Na2Tl2Se5S (Cm) was studied in DFT (r2SCAN) (remark: doubtful: it relaxed to a cell whose proportions differ from the given one's by over 8%), where its CBM effective mass equals 0.35 m0.